Computed values

1. CeHf7O16 in P-1: r2SCAN meta-GGA rms vibrational amplitude of cerium along a single axis at T = 0 K 0.029 angstrom, rms vibrational amplitude of hafnium along a single axis at T = 0 K 0.027 angstrom, rms vibrational amplitude of oxygen along a single axis at T = 0 K 0.054 angstrom
2. Sc2Se3 in P21/m, No. 11: r2SCAN+rVV10 rms vibrational amplitude of scandium along a single axis at T = 0 K 0.048 angstrom, rms vibrational amplitude of selenium along a single axis at T = 0 K 0.042 angstrom
3. AuCu3-type MgPd3: r2SCAN meta-GGA rms vibrational amplitude of magnesium along a single axis at T = 0 K 0.057 angstrom, rms vibrational amplitude of palladium along a single axis at T = 0 K 0.038 angstrom
4. Sr3ZnPdO6 in R-3c, No. 167: r2SCAN meta-GGA rms vibrational amplitude of strontium along a single axis at T = 0 K 0.038 angstrom, rms vibrational amplitude of zinc along a single axis at T = 0 K 0.044 angstrom, rms vibrational amplitude of palladium along a single axis at T = 0 K 0.029 angstrom, rms vibrational amplitude of oxygen along a single axis at T = 0 K 0.059 angstrom
5. La2ZnS4 in Pnma, No. 62: r2SCAN+rVV10 rms vibrational amplitude of lanthanum along a single axis at T = 0 K 0.040 angstrom, rms vibrational amplitude of zinc along a single axis at T = 0 K 0.050 angstrom, rms vibrational amplitude of sulfur along a single axis at T = 0 K 0.055 angstrom
6. Sr2Rh5B4 in Fmmm, No. 69: r2SCAN meta-GGA rms vibrational amplitude of strontium along a single axis at T = 0 K 0.040 angstrom, rms vibrational amplitude of rhodium along a single axis at T = 0 K 0.033 angstrom, rms vibrational amplitude of boron along a single axis at T = 0 K 0.061 angstrom
7. LiMg(NH3)2(BH4)3 in P63/m, No. 176: r2SCAN meta-GGA rms vibrational amplitude of lithium along a single axis at T = 0 K 0.118 angstrom, rms vibrational amplitude of magnesium along a single axis at T = 0 K 0.066 angstrom, rms vibrational amplitude of boron along a single axis at T = 0 K 0.083 angstrom, rms vibrational amplitude of nitrogen along a single axis at T = 0 K 0.085 angstrom, rms vibrational amplitude of hydrogen along a single axis at T = 0 K 0.168 angstrom
8. GdGaGe2O7 in P21/c, No. 14: r2SCAN meta-GGA rms vibrational amplitude of gadolinium along a single axis at T = 0 K 0.031 angstrom, rms vibrational amplitude of gallium along a single axis at T = 0 K 0.036 angstrom, rms vibrational amplitude of germanium along a single axis at T = 0 K 0.034 angstrom, rms vibrational amplitude of oxygen along a single axis at T = 0 K 0.057 angstrom
9. ZnIn2SnP4 in I-42m, No. 121: r2SCAN meta-GGA rms vibrational amplitude of zinc along a single axis at T = 0 K 0.048 angstrom, rms vibrational amplitude of indium along a single axis at T = 0 K 0.040 angstrom, rms vibrational amplitude of tin along a single axis at T = 0 K 0.038 angstrom, rms vibrational amplitude of phosphorus along a single axis at T = 0 K 0.049 angstrom
10. K2Co3V2O8(OH)2 in C2/m, No. 12: r2SCAN+U rms vibrational amplitude of potassium along a single axis at T = 0 K 0.060 angstrom, rms vibrational amplitude of cobalt along a single axis at T = 0 K 0.043 angstrom, rms vibrational amplitude of vanadium along a single axis at T = 0 K 0.039 angstrom, rms vibrational amplitude of oxygen along a single axis at T = 0 K 0.060 angstrom, rms vibrational amplitude of hydrogen along a single axis at T = 0 K 0.129 angstrom
11. Mg2Rh in I4/mmm, No. 139: r2SCAN meta-GGA rms vibrational amplitude of magnesium along a single axis at T = 0 K 0.056 angstrom, rms vibrational amplitude of rhodium along a single axis at T = 0 K 0.039 angstrom
12. Al2V2O7 in C2/c, No. 15: r2SCAN+U rms vibrational amplitude of aluminum along a single axis at T = 0 K 0.045 angstrom, rms vibrational amplitude of vanadium along a single axis at T = 0 K 0.040 angstrom, rms vibrational amplitude of oxygen along a single axis at T = 0 K 0.059 angstrom
13. Ti2V4O9 in P-3c1, No. 165: r2SCAN+U rms vibrational amplitude of titanium along a single axis at T = 0 K 0.038 angstrom, rms vibrational amplitude of vanadium along a single axis at T = 0 K 0.037 angstrom, rms vibrational amplitude of oxygen along a single axis at T = 0 K 0.052 angstrom
14. LiCrCl4 in Imma, No. 74: r2SCAN+U rms vibrational amplitude of lithium along a single axis at T = 0 K 0.102 angstrom, rms vibrational amplitude of chromium along a single axis at T = 0 K 0.045 angstrom, rms vibrational amplitude of chlorine along a single axis at T = 0 K 0.057 angstrom
15. MoRu3 in P-6m2, No. 187: r2SCAN meta-GGA rms vibrational amplitude of molybdenum along a single axis at T = 0 K 0.035 angstrom, rms vibrational amplitude of ruthenium along a single axis at T = 0 K 0.032 angstrom
16. Co4SnSe8 in F-43m, No. 216: r2SCAN meta-GGA rms vibrational amplitude of cobalt along a single axis at T = 0 K 0.040 angstrom, rms vibrational amplitude of tin along a single axis at T = 0 K 0.036 angstrom, rms vibrational amplitude of selenium along a single axis at T = 0 K 0.040 angstrom